compound & symmetry & functional & result \\
\hline
La2Co2AlC (lanthanum cobalt aluminum carbide) & Immm & r²SCAN + spin-orbit coupling & orbital moment μL of Co for b-axis magnetisation 0.040 Bohr magnetons \\
Ba2Cu2P2Te2O13 & C2/c & r2SCAN meta-GGA & G 27.2 GPa; elastic modulus 71.4 GPa; Poisson ratio 0.31; ρ_calc 5.22 g cm⁻³; bulk modulus B 54.1 GPa; universal anisotropic index 5.4 \\